Simulation summary

compound  space group  method  remark  result
tetragonal CaMnBi2  P4/nmm  DFT (PBEsol)  not the ground state  conventional cell volume 206.5 Å³; number of atoms in the cell 8
orthorhombic KCN  Pmmn  r2SCAN+rVV10  -  conventional cell volume (6 atoms) 131.5 Å³